Calculated properties

| crystal | space group | system | experimental value | functional | remark | result |
|---|---|---|---|---|---|---|
| Cu1 In1 Sc2 | P4/mmm, tetragonal | - | - | SG4 | - | elastic Debye temperature 338.0 K |
| BaCa4Rh | C2/c | - | - | r²SCAN | - | site moments (Ba) 0.20 μB; site moments (Rh) 0.09 μB |
| Al2 Se2 Te2 Zn1 | P1, triclinic | - | - | r²SCAN | signs depend on the cell's orientation | second-harmonic coefficient (d12) -2.57 pm/V; second-harmonic coefficient (d13) 2.41 pm/V; second-harmonic coefficient (d33) -1.53 pm/V; second-harmonic coefficient (d16) 0.28 pm/V |
| SbOF2 | C2/c | - | - | G₀W₀@r2SCAN | - | narrowing of the bands at the Fermi level by G0W0 from r2SCAN -7 %; occupied bandwidth by G0W0 from r2SCAN 2.70 eV; quasiparticle weight Z at the Fermi level by G0W0 from r2SCAN 0.65 |
| Cs2PaBr5F | I4mm | - | - | r2SCAN+rVV10 | - | mean electron mass 9.10 electron masses |
| Al4 Mn5 V1 | P4/mmm, tetragonal | - | - | r²SCAN | - | interband ε2 (0.5 eV) 49; interband ε2 (0.75 eV) 26; interband ε2 (1 eV) 19; interband ε2 (1.25 eV) 20; interband ε2 (1.5 eV) 20; interband ε2 (2 eV) 17 |
| Ge–Si heterointerface, coherently strained to (001)-oriented Si0.75Ge0.25 | - | - | the interface of Ge with Si: valence band offset = 0.17 eV (in size, Ge grown on crystalline Si, Ge likely amorphous, synchrotron photoemission); the interface of Si with Ge: conduction band offset = 0.05 eV (in size, (001) face, Ge deposited by CVD on (001) Si, probably not pseudomorphic, reverse-bias capacitance) | HSE06 + spin-orbit coupling | - | electron barrier from the first layer into the second -0.548 eV; hole barrier from the first layer into the second 0.926 eV; computed first layer's gap 0.583 eV; computed second layer's gap 0.961 eV |
| titanium trisulphide (TiS3) | P21/m, monoclinic | - | - | HSE06+D3 | - | shortest distance from Ti to its first shell of neighbours 2.439 Å; longest distance from Ti to its first shell of neighbours 2.631 Å |
| Ba2 Cu2 S5 Zr1 | C2/m, monoclinic | negative charge carriers (e⁻) | - | r2SCAN + spin-orbit coupling | The undoped crystal's own electrons and holes change the coefficient by 10 μV/K or more up to 10¹⁹ per cm³ at 600 K and up to 10²⁰ at 900 K, and the second set's often at heavier doping and lower temperature too. Those values hang on the gap, and on giving electrons and holes the same relaxation time. r2SCAN usually makes a gap too narrow. HSE06 gives these bands a gap of 0.95 eV | highest power factor over relaxation time (300 K) 6.1 ×10¹⁰ W/(m K² s); highest power factor over relaxation time (600 K) 16 ×10¹⁰ W/(m K² s); highest power factor over relaxation time (900 K) 23 ×10¹⁰ W/(m K² s) |
| Br4 Nb1 O1 Tl1 | C2, monoclinic | at p = 2 GPa | - | r2SCAN+rVV10 | without LO-TO splitting | top optical phonon 665 cm⁻¹ |
| Nb12 Sb1 Sn3 | Pmmm, orthorhombic | - | - | r²SCAN | - | colour CIELAB (L*) 79; colour CIELAB (a*) 1; colour CIELAB (b*) 1; colour CIELAB (C*) 2 |
| B1 Re3 (0001) surface | R-3c, rhombohedral | - | - | r²SCAN | - | surface energy 2.85 J/m² |
| Mg1 Pd2 Si1 | Cmcm, orthorhombic | - | - | r²SCAN | metallic, and in good metals electrons carry most of the heat | bulk over shear modulus 2.39; longitudinal sound speed 5.10 km/s; transverse sound speed 2.64 km/s; mean sound speed 2.96 km/s; Debye temperature 355 K; minimum lattice thermal conductivity 0.94 W/(m K) |
| chalcopyrite In0.5Ga0.5P | - | - | - | r²SCAN | - | shear modulus 44 GPa; Young's modulus 112 GPa |
| SrHfGeO5 | C2/c | holes | - | HSE06 + spin-orbit coupling | - | Seebeck coefficient at 600 K (doping 1e+18 per cm³) 741 μV/K; Seebeck coefficient at 600 K (doping 1e+19 per cm³) 543 μV/K; Seebeck coefficient at 600 K (doping 1e+20 per cm³) 345 μV/K; Seebeck coefficient at 600 K (doping 1e+21 per cm³) 148 μV/K |
| Cu2 Sc1 Si2 Y1 | P-3m1, trigonal | - | - | r²SCAN | - | energy of formation -0.70 eV per atom |
| K2Li14Pb3O14 | Immm | - | - | r²SCAN | - | mean on site force constant (K) 25 N/m; mean on site force constant (Li) 89 N/m; mean on site force constant (Pb) 362 N/m; mean on site force constant (O) 151 N/m |
| Mn2SnO4 | Imma | at 300 K | - | r2SCAN+U | - | frequency below which heat is carried in 100 nm grains (50%) 80 cm-1; frequency below which heat is carried in 100 nm grains (90%) 219 cm-1 |
| lithium zinc orthophosphate (LiZnPO4) | Pna21, orthorhombic | - | - | r²SCAN | signs depend on the cell's orientation | ions' part of the Pockels coefficient (r23) -0.58 pm/V; ions' part of the Pockels coefficient (r51) 0.52 pm/V; ions' part of the Pockels coefficient (r42) -0.40 pm/V; ions' part of the Pockels coefficient (r13) 0.44 pm/V; ions' part of the Pockels coefficient (r33) -0.03 pm/V |
| As31Ge12Sb9Se48 glass | - | - | - | r2SCAN with HSE06's shift | a learned potential made the glass | refractive index at 1550 nm 2.992 |
| Ge2 La1 Mn1 Nb1 | I-4m2, tetragonal | - | - | BEEF-vdW | - | net moment 0.42 μB per atom |
| ordered Ba0.5Sr0.5Co2O3 | C2/m, monoclinic | - | - | HSE | doubtful: the cell and its end members may not have kept one structure | energy of mixing from SrCo2O3 and BaCo2O3 in the Cmmm structure 3.714 meV/atom |
| Li2ZnSiS4 | I-4 | - | - | r2SCAN+rVV10 | - | energy of formation -1.17 eV per atom |
| Li3 Zn1 | Pm-3m, cubic | - | - | r²SCAN | - | volume 16.6 Å³ per atom |
| Li1 Sc1 Se4 U1 | Imma, orthorhombic | - | - | r2SCAN+rVV10 | - | field gradient Vzz (Li) -0.038 ×10²¹ V/m²; field gradient's asymmetry (Li) 0.46; quadrupole coupling size (Li) 0.037 MHz; highest NQR line (Li) 0.019 MHz; field gradient Vzz (Sc) 0.37 ×10²¹ V/m²; field gradient's asymmetry (Sc) 0.37 |
| Ag1 Al6 | R-3m, rhombohedral | - | - | r²SCAN | - | reflectance (450 nm) 87 %; reflectance (550 nm) 87 %; reflectance (633 nm) 86 %; reflectance (650 nm) 86 % |
| Ge1 Ir2 La1 P1 | P4/nmm, tetragonal | - | - | r²SCAN | - | resistivity times mean free path along worst axis 33.3 ×10⁻¹⁶ Ω m² |
| In2 Mg1 Zr1 | P4/mmm, tetragonal | - | - | r²SCAN | - | states at the Fermi level 0.30 per eV per atom |
| ordered Mg0.25Cd0.75O | P-43m, cubic | native O interstitial (O_{i}), growth conditions most conducive to defect formation | - | r2SCAN with HSE06 band edges | - | formation energy with Fermi level in mid gap 2.56 eV |
| Ba2 Bi1 S6 Ta1 | C2/m, monoclinic | - | - | r2SCAN+rVV10 shifted to the HSE06 gap | - | computed onset above band gap 0.17 eV; onset of direct absorption at 10 per μm 1.88 eV; direct absorption at 589 nm 24 per μm; efficiency of an ideal solar cell 0.5 μm thick by direct absorption 25.4 % |
| Li3PO4 | Pnma | +1% biaxial strain in the (010) plane | - | GGA-PBEsol | - | lowest optical phonon at the zone centre (negative if imaginary) 88.22 cm⁻¹ |
| bismuth metasilicate (Bi2SiO5) | C2/c, monoclinic | - | - | r²SCAN | - | distance to the next valence band 0.00 eV |